Simulation summary

Q: What does HSE06 give for SnSe (space group P3m1) (remark: doubtful: it includes the strain energy of another functional's geometry)?
A: The formation energy is -0.35 eV per atom.
Experiment gives SnSe (Pnma) a formation enthalpy of -21.7 kcal/mol (298 K, hot-zone calorimetry).